Computed values

compound & symmetry & system & theory & remark & result \\
\hline
ScAu2In & Cmcm & - & DFT-r2SCAN & - & shear modulus 37 GPa; Young's modulus 99 GPa \\
La3Ni2PdSn3 & P-62m & - & DFT-r2SCAN & - & states at the Fermi level per eV per atom of its element (La 5d) 0.37; states at the Fermi level per eV per atom of its element (La 4f) 0.031; states at the Fermi level per eV per atom of its element (Ni 3d) 0.22; states at the Fermi level per eV per atom of its element (Pd 4d) 0.11; states at the Fermi level per eV per atom of its element (Sn 5s) 0.021; states at the Fermi level per eV per atom of its element (Sn 5p) 0.16 \\
tetragonal rutile SnO2 & - & S-for-O substitution & r2SCAN with HSE06 band edges & further charges may be stable & unpaired electrons (charge +4) 0.00; unpaired electrons (charge +3) 1; unpaired electrons (charge +1) 1; unpaired electrons (charge 0) 0.00 \\
RbYIn2Cl6 & R3 & - & r2SCAN+rVV10 shifted to the HSE06 gap & - & refractive index at long wavelengths 1.87; electronic permittivity 3.50; refractive index at 589 nm 1.93; birefringence at long wavelengths 0.014; birefringence at 589 nm 0.014; Abbe number 20 \\